DFT results

| compound | space group | functional | result |
|---|---|---|---|
| AsCl11 | P-1 | r2SCAN+rVV10 | hole mass (at 23° from a) 7.2 m_e; hole mass (at 20° from [110]) 8.0 m_e; hole mass (at 2° from the normal to the ab plane) 30 m_e |
| Li3Sc2USe6 | C2/m | DFT (r2SCAN) | hole mass (at 2° from a) 7.4 m_e; hole mass (along b) 7.9 m_e |
| Cu$_2$ZnTeO$_6$ | C2/c | DFT (r2SCAN) | hole mass (at 5° from the normal to the bc plane) 3.2 m_e; hole mass (at 5° from c) 6.0 m_e; hole mass (along b) 13 m_e |
| MgTi$_2$O$_4$ | P1 | r2SCAN+U | hole mass (along b) 2.2 m_e |
| C$_{14}$H$_{15}$N$_3$O$_3$ | P-1 | r2SCAN+rVV10 | hole mass (at 15° from [111]) 1.6 m_e; hole mass (at 8° from [1−11]) 3.6 m_e |
| NiTiF$_6$ | R-3 | r2SCAN+U | hole mass (in the ab plane) 18 m_e; hole mass (along c) 10 m_e |
| GaPOSe$_3$ | P1 | DFT (r2SCAN) | hole mass (at 18° from b) 1.0 m_e; hole mass (at 5° from the normal to the ab plane) 1.3 m_e; hole mass (at 17° from a) 3.1 m_e |
| Cs$_2$KMg$_2$Br$_7$ | I4/mmm | r2SCAN+rVV10 | hole mass (in the ab plane) 3.4 m_e |